compound & symmetry & system & functional & result \\
\hline
Ba₃Pt₂ZrO₉ & P6₃/mmc, #194 & - & r²SCAN & heat capacity Cv at 50 K 74 J/(mol K); heat capacity Cv at 100 K 154 J/(mol K); heat capacity Cv at 200 K 252 J/(mol K); heat capacity Cv at 298 K 302 J/(mol K); heat capacity Cv at 600 K 351 J/(mol K); heat capacity Cv at 1000 K 366 J/(mol K) \\
Ti₂GeSi₃ & P4/mmm, #123 & on the lattice of W2GeSi3 & PBEsol+DMFT & electronic specific heat coefficient Cel/T 11.700 mJ/(mol K²) \\
BaCuAs & P6̄m2, #187 & - & GGA-PBEsol & third-law entropy at 298.15 K 122.73 J/(mol K) \\
LiCu₂P₂ & I4/mmm, #139 & - & r²SCAN & distance to the convex hull 0.0 meV per atom; cohesive energy (E_coh) 3.61 eV atom⁻¹; density of states at the Fermi level 0.18 per eV per atom; bare linear specific-heat coefficient γb 2.15 mJ/(mol K²); mass density 4.61 g/cm3 \\
Hf₂NbAl(0 1 0) & Cmcm, #63 & 4.9 Å film & PBEsol+DMFT & electronic specific heat coefficient Cel/T 5.832 mJ/(mol K²) \\
Ni₄CoPdSe₈ & F4̄3m, #216 & - & r²SCAN & distance to the convex hull 24 meV per atom; cohesive energy (E_coh) 3.75 eV atom⁻¹; density of states at the Fermi level 0.37 per eV per atom; bare linear specific-heat coefficient γb 12.0 mJ/(mol K²); mass density 6.64 g/cm3 \\
Sr5Fe3W2O15 & I4/m & - & r2SCAN+U & distance to the convex hull 8 meV per atom; density of states at the Fermi level 0.11 per eV per atom; bare linear specific-heat coefficient γb 6.8 mJ/(mol K²); mass density 6.50 g/cm3; DOS at the Fermi level (SOC included) 0.11 per eV per atom \\
FePt5Sb & P4/mmm & - & r²SCAN & distance to the convex hull 0.0 meV per atom; cohesive energy (E_coh) 5.41 eV atom⁻¹; density of states at the Fermi level 0.31 per eV per atom; bare linear specific-heat coefficient γb 5.04 mJ/(mol K²); mass density 16.38 g/cm3; formation energy per atom including spin-orbit coupling -0.284 eV atom⁻¹ \\
CoIr₃Ge₂ & P6̄m2, #187 & at 8 GPa & PBEsol+DMFT & electronic specific heat coefficient Cel/T 11.124 mJ/(mol K²) \\
CsCo₂P₆O₁₈ & C2/m, #12 & - & r2SCAN+U & distance to the convex hull 0.0 meV per atom; density of states at the Fermi level 0.21 per eV per atom; bare linear specific-heat coefficient γb 13.5 mJ/(mol K²); mass density 3.11 g/cm3 \\
Sc₂AlVO₆ & R3, #146 & - & r2SCAN+U & heat capacity Cv at 50 K 11 J/(mol K); heat capacity Cv at 100 K 52 J/(mol K); heat capacity Cv at 200 K 137 J/(mol K); heat capacity Cv at 298 K 183 J/(mol K); heat capacity Cv at 600 K 229 J/(mol K); heat capacity Cv at 1000 K 242 J/(mol K) \\
Ir₂PdGa & P4/mmm, #123 & on the lattice of Ir2NiGa & PBEsol+DMFT & electronic specific heat coefficient Cel/T 5.552 mJ/(mol K²) \\
BaNiCuAl₅ & Imm2, #44 & - & r²SCAN & distance to the convex hull 21 meV per atom; cohesive energy (E_coh) 3.96 eV atom⁻¹; density of states at the Fermi level 0.29 per eV per atom; bare linear specific-heat coefficient γb 5.52 mJ/(mol K²); mass density 4.43 g/cm3 \\
Ba₂₁Si₂O₅ & Fd3̄m, #227 & - & r²SCAN & distance to the convex hull 40 meV per atom; cohesive energy (E_coh) 3.43 eV atom⁻¹; density of states at the Fermi level 0.43 per eV per atom; bare linear specific-heat coefficient γb 28.0 mJ/(mol K²); mass density 4.22 g/cm3 \\
Sc₃RuSi₃ & Pnma, #62 & - & r²SCAN & distance to the convex hull 0.0 meV per atom; cohesive energy (E_coh) 5.55 eV atom⁻¹; density of states at the Fermi level 0.44 per eV per atom; bare linear specific-heat coefficient γb 7.28 mJ/(mol K²); mass density 4.44 g/cm3 \\
BiInS₃ & Pnma, #62 & - & r2SCAN+rVV10 & heat capacity Cv at 50 K 38.5 J/(mol K); heat capacity Cv at 100 K 75.0 J/(mol K); heat capacity Cv at 200 K 106.5 J/(mol K); heat capacity Cv at 298 K 116.0 J/(mol K); heat capacity Cv at 600 K 122.5 J/(mol K); heat capacity Cv at 1000 K 124.0 J/(mol K) \\
ScAl₃B₈ & P6/mmm, #191 & - & PET-OMAD-S (machine-learned potential) & average linear thermal expansion coefficient at 300 K 9.757 ppm/K; overall Grueneisen parameter (T = 300 K) 1.732; Cp(300 K) 192.2 J/(mol K); third-law entropy at 298.15 K 141.4 J/(mol K) \\
ScZrRuCo & P4mm & (110) surface, 9.0 Å film & PBEsol+DMFT & electronic specific heat coefficient Cel/T 9.628 mJ/(mol K²) \\
Ca₂YbCu₂O₄Br₂ & I4/mmm, #139 & - & r2SCAN+U+rVV10 & distance to the convex hull 79 meV per atom; density of states at the Fermi level 0.53 per eV per atom; bare linear specific-heat coefficient γb 13.8 mJ/(mol K²); mass density 5.81 g/cm3; formation energy per atom including spin-orbit coupling -2.223 eV atom⁻¹ \\
BaLa2IrO6(O2) & P2/m & - & r²SCAN & heat capacity Cv at 50 K 52 J/(mol K); heat capacity Cv at 100 K 118 J/(mol K); heat capacity Cv at 200 K 202 J/(mol K); heat capacity Cv at 298 K 241 J/(mol K); heat capacity Cv at 600 K 282 J/(mol K); heat capacity Cv at 1000 K 293 J/(mol K) \\
Hf₅TiTe₆ & P6̄2m, #189 & - & PBEsol+DMFT & electronic specific heat coefficient Cel/T 4.02 mJ/(mol K²) \\
ZrPtIn & F4̄3m, #216 & - & PET-OMAD-S (machine-learned potential) & lowest ω_opt(Γ) (< 0 if imaginary) 141.3 cm⁻¹; average linear thermal expansion coefficient at 300 K 10.14 ppm/K; overall Grueneisen parameter (T = 300 K) 2.039; Cp(300 K) 73.80 J/(mol K); third-law entropy at 298.15 K 120.75 J/(mol K) \\
La₃Ag₂N & Cmmm, #65 & - & r²SCAN & distance to the convex hull 18 meV per atom; cohesive energy (E_coh) 4.39 eV atom⁻¹; density of states at the Fermi level 0.61 per eV per atom; bare linear specific-heat coefficient γb 8.70 mJ/(mol K²); mass density 7.33 g/cm3 \\
MoFe₃ & Pm3̄n, #223 & - & r²SCAN & distance to the convex hull 157 meV per atom; cohesive energy (E_coh) 4.75 eV atom⁻¹; density of states at the Fermi level 0.24 per eV per atom; bare linear specific-heat coefficient γb 2.28 mJ/(mol K²); mass density 8.64 g/cm3 \\
CoPt2Zn8 & Immm & - & r²SCAN & distance to the convex hull 42 meV per atom; cohesive energy (E_coh) 2.83 eV atom⁻¹; density of states at the Fermi level 0.30 per eV per atom; bare linear specific-heat coefficient γb 7.7 mJ/(mol K²); mass density 10.44 g/cm3; formation energy per atom including spin-orbit coupling -0.286 eV atom⁻¹ \\
WMnCoIr & Pmmm & - & r²SCAN & distance to the convex hull 151 meV per atom; cohesive energy (E_coh) 5.86 eV atom⁻¹; density of states at the Fermi level 0.45 per eV per atom; bare linear specific-heat coefficient γb 4.28 mJ/(mol K²); mass density 15.48 g/cm3; formation energy per atom including spin-orbit coupling -0.097 eV atom⁻¹ \\
CoRh & P6̄m2, #187 & - & r²SCAN & distance to the convex hull 45 meV per atom; cohesive energy (E_coh) 5.07 eV atom⁻¹; density of states at the Fermi level 0.78 per eV per atom; bare linear specific-heat coefficient γb 3.66 mJ/(mol K²); mass density 10.67 g/cm3 \\
CsSmCdTe3 & Cmcm & - & r2SCAN+rVV10 & heat capacity Cv at 50 K 90.6 J/(mol K); heat capacity Cv at 100 K 129.0 J/(mol K); heat capacity Cv at 200 K 144.0 J/(mol K); heat capacity Cv at 298 K 147.0 J/(mol K); heat capacity Cv at 600 K 148.8 J/(mol K); heat capacity Cv at 1000 K 149.4 J/(mol K) \\
Pd₈AlGe₂ & C2/m, #12 & - & r²SCAN & distance to the convex hull 37 meV per atom; cohesive energy (E_coh) 4.52 eV atom⁻¹; density of states at the Fermi level 0.41 per eV per atom; bare linear specific-heat coefficient γb 10.7 mJ/(mol K²); mass density 10.32 g/cm3 \\
ZnSnF₄ & P1̄, #2 & - & r²SCAN & heat capacity Cv at 50 K 34.8 J/(mol K); heat capacity Cv at 100 K 76.8 J/(mol K); heat capacity Cv at 200 K 118.8 J/(mol K); heat capacity Cv at 298 K 133.8 J/(mol K); heat capacity Cv at 600 K 145.2 J/(mol K); heat capacity Cv at 1000 K 148.2 J/(mol K) \\
Pd₁₃Pb₉ phase & - & - & r²SCAN & relative formation volume -10.9 %; energy of formation ΔEf -598 kJ/mol; signed distance to the convex hull of competing phases (negative if stable) 20.9 kJ/mol; modulus of elasticity in tension 61.1 GPa; volume modulus of elasticity 105 GPa; shear modulus (μ) 22 GPa \\
Ta₄Ru(1 0 0) & I4/m, #87 & 3.6 Å film & PBEsol+DMFT & electronic specific heat coefficient Cel/T 13.230 mJ/(mol K²) \\